Computed values

Within r2SCAN+SOC, PdCoNi2Si8 [R-3m] (under 6 GPa) is found to have a density of states within about 0.4 eV of the Fermi energy of 0.197 states/eV per atom.
Within r2SCAN+rVV10 with HSE06 band edges, Fm-3m ZrO2(111) on R-3m NaRhO2(0001) is found to have a band offset VBM(ZrO2) − VBM(NaRhO2) of -3.46 eV and a band offset CBM(ZrO2) − CBM(NaRhO2) of -1.71 eV.
NiP2O7 [P-1] was studied in r2SCAN+U, where its volume magnetization μ_0M equals 0.36 T.
Within r2SCAN+U and HSE06, lithium manganese hydroxysulfate [P21/c] is found to have a high-frequency dielectric constant of 2.58, an ε_0 − ε_∞ of 4.13, an index of refraction of 1.61, a birefringence of 0.015, a reflectivity below the band gap of 0.054 and a clamped-ion polarisability of 7.86 Å³ per formula unit.
CuMg3O4 [R-3m] was studied in SevenNet-0 (machine-learned potential), where its average volume per atom equals 9.7 Å3/atom.
HfZrTi2Mn8 [R3m] (double counting: fixed, bands: r2scan, kelvin: 600) was studied in r2SCAN+DMFT at 600 K with a fixed double counting, paramagnetic, where its DMFT spectral gap in the paramagnetic state equals 0.0 eV, its largest screened local moment along one axis from paramagnetic DMFT equals 1.00 Bohr magnetons and its largest instantaneous local magnetic moment along one axis from DMFT equals 2.31 Bohr magnetons.
MoVS2Se2 [P3m1] (at 3 GPa) was studied in PBEsol+SOC, where its net spin moment equals 0.12 μ_B/atom.
Within r2SCAN+U, Ba2TaWO6 [Fm-3m] (T = 300 K) is found to have an ω at 50% κ_ph accumulation of 84 cm-1 and an ω at 90% κ_ph accumulation of 227 cm-1.
The molybdenum interstitial (Mo_i) in Si2(CN2)N2 [Aea2] was studied in r2SCAN with HSE06 band edges, where its FWHM at 300 K of the luminescence from electron capture by a centre of charge +1 equals 0.72 eV.
Ba2Co9O14 [R-3] was studied in r2SCAN+U, where its m_e* (∥ ab) equals 1.8 m_0 and its conduction-band effective mass along c equals 3.3 m_0.
Within DFT (r2SCAN), CaBiO3 [R3] is found to have a static dielectric constant of 21.8.
Within r2SCAN+rVV10, YScSb2 [R-3m] is found to have a minimum scandium–antimony bond distance d_min of 2.95 Å and a minimum yttrium–antimony bond distance d_min of 3.07 Å.
YRu2B2 [Fddd] was studied in DFT (r2SCAN), where its ε″ (interband, 3 eV) equals 15 and its ε″ (interband, 5 eV) equals 9.7.
As on Cd's site in CaAl2Si2-type BaCd2As2 [P-3m1] was studied in r2SCAN+rVV10 with HSE06 band edges (remark: further charges may be stable), where its charge-state transition level (+1/0) referenced to the VBM equals 0.98 eV and its charge-state transition level (+1/0) under the CBM equals 0.01 eV.
Within DFT (r2SCAN), ZrTa2Ga [Cmcm] is found to have an unscreened Drude plasma frequency ħω_p of 4.38 eV, a smallest eigenvalue of the unscreened plasma frequency tensor of 2.61 eV, a lowest bulk plasmon energy of 19.25 eV, a negative of the ratio of the real to the imaginary part of the permittivity at 633 nm of 0.04, a solar energy absorption of an opaque layer of 41 % and a daylight transmittance of a 10 nm film of 27 %.
The (1 1 0) surface of Mg3W2Al18 [Fd-3m] (terminated by Mg2WAl4 over 3 Al) was studied in DFT (r2SCAN), where its E_vac − E_F equals 4.20 eV.
V3Fe4 [I4/mmm] ((001)-plane biaxial strain: +2%) was studied in mBEEF (remark: doubtful), where its density of states within about 0.2 eV of the Fermi energy equals 0.485 states/eV per atom, its spin polarization around the Fermi energy equals 0.82 % and its maximum local spin moment equals 2.483 Bohr magnetons.
The (1 0 0) surface of BaMg2PtAu [I4mm] (6.6 Å thick) was studied in DFT-PBEsol (remark: doubtful), where its density of states within about 0.2 eV of the Fermi energy equals 0.308 states/eV per atom.
Within vdW-DF2, diamond cubic Si [Fd-3m] is found to have an elastic modulus C33 of 144 GPa, an elastic modulus C44 of 75.5 GPa and an elastic modulus C66 of 75.5 GPa. As measured, it has a C33 of 165.7 GPa (single crystal, literature standard; sample axes, axes 1 and 2 not cube axes) and a C44 of 79.6 GPa (cubic, single crystal, 298 K).
a-Cu75Y25 was studied in DFT (r2SCAN) (remark: a learned potential made the glass; this method failed its lab check), where its thermal conductivity (electron + phonon) at 600 K equals 13.1 W/(m·K).
Within r2SCAN+U, brownmillerite Ca2Cr2O5 is found to have a phonon free energy at 50 K of 64 meV per atom, a phonon free energy at 100 K of 63 meV per atom, a phonon free energy at 200 K of 54 meV per atom, a phonon free energy at 298 K of 38 meV per atom, a phonon free energy at 600 K of -48 meV per atom and a phonon free energy at 1000 K of -219 meV per atom.
Within DFT (r2SCAN), V2GeN [P63/mmc] is found to have a ρ of 6.58 g/cm³, an energy relative to competing phases of 50 meV per atom, an E_coh per atom of 5.31 eV per atom and a density of states at the Fermi level of 0.42 per eV per atom.
S on Cd's site in Ag2CdSiS4 [Pmn21] was studied in r2SCAN with HSE06 band edges, where its zero-phonon line for electron capture in charge state -1 equals 0.85 eV, its Franck–Condon shift for electron capture at charge -1 equals 0.54 eV, its mean phonon energy of the q → q − 1 electron-capture transition with q = -1 equals 31 meV and its classical electron capture barrier ΔE_b (initial charge -1) equals 0.04 eV.
C13H11ClN2O2 [P21] was studied in r2SCAN+rVV10, where its energy above hull (E_hull) equals 372 meV per atom, its E_coh per atom equals 4.96 eV per atom and its ρ equals 1.52 g/cm³.
Within DFT (r2SCAN), NiAuSi2 [P-3m1] is found to have an optical reflectivity R at 450 nm of 45 %, an optical reflectivity R at 550 nm of 56 %, an optical reflectivity R at 633 nm of 62 % and an optical reflectivity R at 650 nm of 62 %.
FeCoRh6 [P4/mmm] was studied in r2SCAN+SOC, where its magnetocrystalline anisotropy energy per unit volume equals 0.14 MJ/m³, its magnetic anisotropy energy (MAE) equals 0.047 meV per magnetic atom, its μ₀H_K equals 0.40 T, its hardness parameter κ equals 0.48, its theoretical (BH)_max equals 153 kJ/m³ and its spin-only magnetisation equals 0.88 T.
LiBiSe2 [R-3m] was studied in DFT (r2SCAN), where its Bi quadrupolar coupling magnitude equals 33.7 MHz, its highest Bi NQR frequency equals 5.61 MHz, its V_zz at the Se nucleus equals 1.98 ×10²¹ V/m² and its (V_xx − V_yy)/V_zz at the Se site equals 0.00.
Within DFT (r2SCAN), the Fe 2p core level of CaFeNiAs2 [I-4m2] (reference: LaFePO, in space group 129) is found to have a binding energy with respect to E_F of 707.10 eV, a core-level ΔE_b of 0.30 eV, an initial-state shift of 0.35 eV and a final-state screening contribution to the chemical shift of -0.05 eV.
Within DFT (r2SCAN), CoGa2 [Fddd] is found to have a formation energy per atom of -0.04 eV per atom.
Within DFT (r2SCAN), Th2AsS [R-3m] is found to have a computed band-gap energy of 0.00 eV.
Within DFT (r2SCAN), CrAuSn4 [P4/mcc] is found to have an occupation n_3d per Cr atom of 5.1, a mean energy of the filled chromium 3d states measured from the Fermi level of -2.20 eV, an occupation n_5d per Au atom of 9.6, a mean energy of the filled gold 5d states measured from the Fermi level of -4.87 eV, an occupation n_5s per Sn atom of 1.6 and a mean energy of the filled tin 5s states measured from the Fermi level of -7.02 eV.
Within r2SCAN+rVV10, SrCuAs (0001) (P63/mmc) covered by W2C (101) (Pbcn) is found to have a shortest distance across the interface of 2.53 Å and an interface dipole potential step ΔV of 2.18 eV.